First-principles data

Al2AsBi in I-42d, tetragonal
functional: r2SCAN
volumetric mass density: 5.183 g cm⁻³
⟨d_NN⟩: 2.545 Å
lattice parameter a: 6.020 Å
lattice constant c: 11.95 Å
average nearest-neighbor distance at the 4-coordinate Al site: 2.606 Å